Al9Tl3N2 (P-3m1) by HSEsol → volume 17.9 Å³ per atom